DFT results

crystal & space group & method & result \\
\hline
K2CuZnF6 & P4/mmm & r2SCAN meta-GGA & dNN(Cu–F) 1.97 angstrom; dNN(Zn–F) 2.02 angstrom; dNN(K–F) 2.82 angstrom \\
Mg3Ga3Sn & Cmmm & r2SCAN meta-GGA & first-neighbor distance r(Ga–Ga) 2.71 angstrom; dNN(Mg–Ga) 2.81 angstrom; dNN(Mg–Sn) 2.92 angstrom \\
CuAsS2 & R-3 & r2SCAN meta-GGA & dNN(As–S) 2.24 angstrom; dNN(Cu–S) 2.24 angstrom \\
Ni3O2(BO3) & P2/m & r²SCAN+U & dNN(B–O) 1.37 angstrom; dNN(Ni–O) 1.94 angstrom \\
TbLuCu2O2Se2 & P4mm & r2SCAN meta-GGA & dNN(Lu–O) 2.19 angstrom; dNN(Tb–O) 2.25 angstrom; dNN(Cu–Se) 2.50 angstrom \\
6H-Ba3SmIr2O9 & - & r2SCAN meta-GGA & dNN(Ir–O) 1.95 angstrom; dNN(Sm–O) 2.26 angstrom; dNN(Ba–O) 2.89 angstrom \\
PbGaIO6 & P312 & r2SCAN meta-GGA & dNN(I–O) 1.89 angstrom; dNN(Ga–O) 1.98 angstrom; dNN(Pb–O) 2.55 angstrom \\
FePt & I41/amd & r2SCAN meta-GGA & dNN(Fe–Pt) 2.67 angstrom \\
RhPd2Pt2 & R-3m & r2SCAN meta-GGA & dNN(Rh–Pt) 2.74 angstrom; first-neighbor distance r(Pd–Pd) 2.75 angstrom \\
NiIr & C2/m & r2SCAN meta-GGA & dNN(Ni–Ir) 2.56 angstrom \\
TaRhCu2 & I-4m2 & r2SCAN meta-GGA & dNN(Rh–Cu) 2.66 angstrom; dNN(Ta–Cu) 2.66 angstrom \\
V4Fe3Ru2 & P-3m1 & r2SCAN meta-GGA & first-neighbor distance r(V–V) 2.51 angstrom; dNN(V–Fe) 2.53 angstrom; dNN(V–Ru) 2.54 angstrom \\
Ca2MgAu4Sn3 & P-4m2 & r2SCAN meta-GGA & dNN(Au–Sn) 2.64 angstrom; dNN(Mg–Au) 2.74 angstrom; dNN(Ca–Sn) 3.40 angstrom \\
Zr3Pd4Sb4 & I-42m & r2SCAN meta-GGA & dNN(Zr–Pd) 2.69 angstrom; dNN(Pd–Sb) 2.71 angstrom \\
K2Th2S5 & Cmce & r²SCAN+rVV10 & dNN(Th–S) 2.75 angstrom; dNN(K–S) 3.14 angstrom \\
C3H7N4Cl & C2/c & r²SCAN+rVV10 & dNN(H–N) 1.02 angstrom; dNN(C–H) 1.08 angstrom; dNN(C–N) 1.34 angstrom; dNN(H–Cl) 2.28 angstrom \\